Calculations on the tungsten cobalt boride W3CoB3 in Cmcm, No. 63 with isotropic Eliashberg theory in r2SCAN yield a superconducting temperature by isotropic Eliashberg theory in r2SCAN of 0.2 K.